Simulation summary

Q: What does r²SCAN give for cubic RbNa4Ag3F12 (rubidium sodium silver fluoride) (Im-3)?
A: The orbital-resolved DOS at EF for Ag 4d (eV⁻¹ per Ag atom) is 2.26 and the orbital-resolved DOS at EF for F 2p (eV⁻¹ per F atom) is 0.68.

Task: estimate the r²SCAN result for ZnPd2Cu (Fm-3m) (-1.6% biaxial strain in the (110) plane) (remark: without LO-TO splitting).
Answer: highest optical phonon frequency at Γ 235 1/cm

Q: What does r²SCAN give for monoclinic Sc-Mg-Zn compound Sc3Mg2Zn2 (C2/m)?
A: The 400–700 nm absorption cross section per volume of a sphere in water in the small-particle limit is 20 μm²/μm³ and the 700–1350 nm absorption cross section per volume of a sphere in water in the small-particle limit is 6.6 μm²/μm³.

Task: estimate the r²SCAN result for monoclinic Sr3PoO6 (P2_1/c).
Answer: heat of formation -2.33 eV atom⁻¹